MgCu2SiTe4(101) surface (space group I-42m) (top layer a half-occupied layer of Mg, then Te, from the bulk band edges) was studied in DFT-HSE06, where its conduction band minimum below the vacuum level equals 3.92 eV.
Within DFT-HSE06, V3O10As(001) surface (space group P-4m2) (top layer 5 O, then V, from the bulk band edges) is found to have a conduction band minimum below the vacuum level of 5.66 eV.
Within r2SCAN+U, the (110) surface of Cs2KCoF6 (space group Immm) (ending in KCoF4 over F, from the bulk band edges) is found to have a conduction band minimum below the vacuum level of 4.59 eV.
A sheet of Sn3Se2S4 was studied in DFT (LDA), where its conduction band minimum below the vacuum level equals 5.38 eV.
The (110) surface of C16H12CoN6S2 (space group C2/c) (ending in S over H and CH2, from the bulk band edges) was studied in DFT-HSE06, where its conduction band minimum below the vacuum level equals 3.02 eV.
SnMg2SiP4(001) surface (space group I-4) (top layer a half-occupied layer of MgSn, then 2 P, from the bulk band edges) was studied in DFT-HSE06, where its conduction band minimum below the vacuum level equals 3.67 eV.
A (110) film of Ga2NP (about 9 Å thick (on the ordered crystal's own axes)) was studied in DFT-HSE06, where its conduction band minimum below the vacuum level equals 3.55 eV.
Ag3SbS4(001) surface (space group I-42m) (top layer a half-occupied layer of Ag, then 2 S, from the bulk band edges) was studied in DFT-HSE06, where its conduction band minimum below the vacuum level equals 4.69 eV.